We ran vdW-DF-cx on orthorhombic intermetallic TiWMoCo (Imm2) (remark: another spin order may be lower) and found that its total magnetic moment per formula unit is 1.28 μB.

We ran DFT (PBE) on orthorhombic hafnium copper silicide HfCuSi (Pnma) and found that its total magnetic moment per formula unit is 0.00 μB.

We ran DFT (r2SCAN) on Cu2ZnSiSeS3 (P1) and found that its total magnetic moment per formula unit is 0.00 μB.

When B3As2P (Cc) is calculated with DFT (r2SCAN), the total magnetic moment per formula unit is 0.00 μB.